[DFT-r2SCAN] Mo4 Nb3 Ta4 (C2/m): formation energy relative to the convex hull = 58 meV/atom, E_coh per atom = 6.78 eV atom⁻¹, DOS(E_F) = 0.83 per eV per atom, bare Sommerfeld coefficient = 21.6 mJ/(mol K²), mass per unit volume = 12.27 g/cm^3, formation energy per atom including spin-orbit coupling = -0.092 eV atom⁻¹
[DFT-r2SCAN] La2 O7 Rh2 (Fd-3m): formation energy relative to the convex hull = 25 meV/atom, E_coh per atom = 5.73 eV atom⁻¹, DOS(E_F) = 0.25 per eV per atom, bare Sommerfeld coefficient = 6.6 mJ/(mol K²), mass per unit volume = 6.91 g/cm^3